Calculated properties

| formula | symmetry | system | method | result |
|---|---|---|---|---|
| RuAl<sub>12</sub> | Im-3 | - | r²SCAN | density of states within about 0.4 eV of the Fermi level 0.262 states/eV per atom |
| CrPt<sub>2</sub>Ni | P4/mmm | - | r²SCAN | density of states within about 0.4 eV of the Fermi level 0.934 states/eV per atom; spin polarisation near the Fermi level 24.49 %; largest spin moment on one atom 3.072 μB |
| Co<sub>7</sub>AgCuSn<sub>3</sub> | Imm2 | - | HSE06 | density of states within about 0.4 eV of the Fermi level 0.298 states/eV per atom; spin polarisation near the Fermi level -33.46 %; largest spin moment on one atom 2.127 μB |
| η-AuSn<sub>4</sub> | Ccce | - | AM05 | density of states within about 0.4 eV of the Fermi level 0.446 states/eV per atom |
| Ti<sub>3</sub>C<sub>2</sub>P | P6<sub>3</sub>/mmc | - | HSE12s | density of states within about 0.4 eV of the Fermi level 0.273 states/eV per atom |
| NbCoAl5 | P4/mmm | neutral Al vacancy (11-fold site), 28-atom cell | PBEsol | density of states within about 0.4 eV of the Fermi level 0.453 states/eV per atom |
| V<sub>2</sub>Ru | I4/mmm | Pd<sub>Ru</sub>, 1 of 9 replaced | r²SCAN | density of states within about 0.4 eV of the Fermi level 0.874 states/eV per atom |
| KCuFCl<sub>2</sub> | I4/mcm | Br<sub>Cl</sub>, 1 of 12 replaced | HSE06 | density of states within about 0.4 eV of the Fermi level 0.152 states/eV per atom |
| W3Zn3O8 | R-3m | - | TM | density of states within about 0.4 eV of the Fermi level 0.286 states/eV per atom |
| CaPtZnAl<sub>2</sub> | I4mm | - | PBEsol | density of states within about 0.4 eV of the Fermi level 0.485 states/eV per atom |
| TiNbWN3 | P-6 | neutral N vacancy, 36-atom cell | PBEsol | density of states within about 0.4 eV of the Fermi level 0.221 states/eV per atom |
| Sr<sub>2</sub>MgAu<sub>4</sub>Ge<sub>3</sub> | C222 | Sn<sub>Ge</sub> (4-fold site), 1 of 9 replaced | HSE06 | density of states within about 0.4 eV of the Fermi level 0.346 states/eV per atom |
| Pb<sub>2</sub>SnNb<sub>3</sub>O<sub>9</sub> | Cmmm | - | WC | density of states within about 0.4 eV of the Fermi level 0.377 states/eV per atom |
| ZrTiTe4 | P2/m | - | vdW-DF-C09 | density of states within about 0.4 eV of the Fermi level 0.461 states/eV per atom |
| YCu<sub>6</sub>O<sub>8</sub> | Fm-3m | - | r2SCAN+D3(BJ)-ATM | density of states within about 0.4 eV of the Fermi level 0.432 states/eV per atom |
| ScRhNi<sub>2</sub>B | P4/mmm | neutral Va<sub>B</sub>, 30 atoms per supercell | r2SCAN+rVV10 | density of states within about 0.4 eV of the Fermi level 0.485 states/eV per atom |
| La<sub>3</sub>SnO<sub>2</sub> | Fmmm | - | revTPSS | density of states within about 0.4 eV of the Fermi level 0.433 states/eV per atom |
| Ga<sub>4</sub>Sb<sub>4</sub>P<sub>5</sub>As<sub>3</sub> | Pmm2 | - | r2SCAN+rVV10 | density of states within about 0.4 eV of the Fermi level 0.282 states/eV per atom |
| Ti<sub>4</sub>NbCN<sub>4</sub> | R3m | neutral Va<sub>N</sub> (site 2 of 4), 40 atoms per supercell | r²SCAN | density of states within about 0.4 eV of the Fermi level 0.378 states/eV per atom |
| Mg4IrNiIn2 | P-6m2 | - | HSE06 | density of states within about 0.4 eV of the Fermi level 0.411 states/eV per atom |
| Au<sub>10</sub>ZnAg | C2/m | - | PBEsol+D3(BJ) | density of states within about 0.4 eV of the Fermi level 0.287 states/eV per atom |
| Zr<sub>5</sub>C<sub>4</sub>O | C2/m | N<sub>C</sub> (site 1 of 2), 1 of 12 replaced | r2SCAN+rVV10+SOC | density of states within about 0.4 eV of the Fermi level 0.285 states/eV per atom |
| Mg<sub>3</sub>Ag<sub>4</sub>Al | R-3m | neutral Va<sub>Ag</sub> (14-fold site), 32 atoms per supercell | PBEsol | density of states within about 0.4 eV of the Fermi level 0.284 states/eV per atom |
| Hf<sub>3</sub>Ta<sub>4</sub>TiSi<sub>4</sub> | Amm2 | ε<sub>biax</sub> = +1% in the (001) plane | PBEsol | density of states within about 0.4 eV of the Fermi level 0.543 states/eV per atom; energy relative to the unstrained cell 3.849 meV/atom; mean in-plane stress, positive in tension 3.593 GPa |